First-principles data

HSE predicts that Li3FeIn2O6 [Fddd] has a conventional cell volume of 985.9 Å³, a number of atoms in the cell of 96 and a volume per atom of 10.27 Å³.
r²SCAN predicts that LaYIr2Al [Imm2] has a volume of the conventional unit cell (Z = 2) of 212.6 Å³.
GFN1-xTB (tight binding) gives Ge2Si [I4/mmm] a unit-cell volume (6 atoms) of 126.8 Å³.
r²SCAN gives CdZnAsBr [Pmma] a volume of the conventional unit cell (16 atoms) of 453.3 Å³ and a volume per atom of 28.33 Å³.
LAK predicts that YB2C2 [I4/mcm] has a unit cell volume of 208.1 Å³, a number of atoms in the cell of 20 and a volume per atom of 10.40 Å³.
MACE-MPA-0 (machine-learned potential) predicts that TaAg2Al3 [P4mm] has a volume of the conventional unit cell of 99.24 Å³, a number of atoms in the cell of 6 and a volume per atom of 16.54 Å³.
MEAM (force field) gives Co5Pd3 [R3m] a unit cell volume (hexagonal axes) of 303.1 Å³ and a number of atoms in the cell of 24.
rev-vdW-DF2 gives Sn3C2 [R3m] a unit cell volume (hexagonal axes) of 592.5 Å³ and a number of formula units Z of 6.
r²SCAN predicts that B1 LaP has a unit cell volume (Z = 4) of 223.8 Å³.
MACE-MPA-0 (machine-learned potential) gives Sr2PbO3 [Immm] a volume of the conventional unit cell (12 atoms) of 217.9 Å³.
PET-OMAD-S+D3(BJ) (machine-learned potential) gives Zn6S5Se [P-4m2] a conventional cell volume of 229.8 Å³ and a number of atoms in the cell of 12.
r²SCAN predicts that BeAl2SiO6 [Cmcm] has a cell volume V of 682.4 Å³ and a number of formula units Z of 8.
r2SCAN+rVV10 gives GeTeI [P-1] a unit-cell volume (Z = 2) of 218.6 Å³ and a volume per atom of 36.43 Å³.
GGA-PBEsol predicts that LiB7As2P6 [P-42m] has a cell volume of 413.8 Å³, a number of atoms in the cell of 32 and a volume per atom of 12.93 Å³.
r²SCAN gives Au2HgSnS3Te [Cm] a unit-cell volume of 432.9 Å³, a number of atoms in the cell of 16 and a volume per atom of 27.06 Å³.
r2SCAN+rVV10 predicts that LiPdAg3 [I4mm] has a cell volume V of 153.9 Å³ and a number of atoms in the cell of 10.